[DFT (r2SCAN)] rubidium sodium cobalt oxide RbNa₇Co₂O₆ (C2/m, #12): net moment = 0.00 μB/formula unit
[DFT (r2SCAN)] magnesium aluminum tantalum nitride MgAlTa₂N₅ (Cm, #8): net moment = 0.00 μB/formula unit
[DFT (r2SCAN)] barium zinc silicide Ba₂Zn₆Si₃ (P6̄2m, #189): net moment = 0.00 μB/formula unit
[DFT (r2SCAN)] intermetallic Mg₇Ag₂ (P3̄m1, #164): net moment = 0.00 μB/formula unit
[DFT (PBEsol)] Ta2CdC (R-3m): net moment = 0.00 μB/formula unit
[DFT (r2SCAN)] rubidium manganese iron selenide Rb₃MnFeSe₄ (Cmm2, #35): net moment = 0.00 μB/formula unit
[DFT (r2SCAN)] intermetallic TaCoRuGa (F4̄3m, #216): net moment = 0.00 μB/formula unit
[DFT (r2SCAN)] rhodium boride Rh₇B₃ (P6₃mc, #186): net moment = 0.00 μB/formula unit